Computed values

| Compound | Symmetry | Functional | Remark | Magnetic moment [Bohr magnetons per atom] |
|---|---|---|---|---|
| VW2O6 | No. 136 | r²SCAN+U | the magnetic order is undecided | 0.6 |